{"compound": "Sr2AgZn6Al", "space_group": "C2/m", "method": "r2SCAN", "unscreened intraband plasma energy [eV]": 3.69, "smallest principal value of unscreened ħω_p [eV]": 2.66, "energy of the lowest plasmon mode [eV]": 10.44, "plasmonic quality factor −ε_1/ε_2 at 633 nm": 0.62, "α_s (opaque sample) [%]": 32, "T_vis of a 10 nm film [%]": 27}
{"compound": "AuTaTe5", "space_group": "Cmcm", "method": "r2SCAN+rVV10", "unscreened intraband plasma energy [eV]": 3.80, "smallest principal value of unscreened ħω_p [eV]": 0.98, "energy of the lowest plasmon mode [eV]": 17.22, "plasmonic quality factor −ε_1/ε_2 at 633 nm": 0.00, "α_s (opaque sample) [%]": 50, "T_vis of a 10 nm film [%]": 38}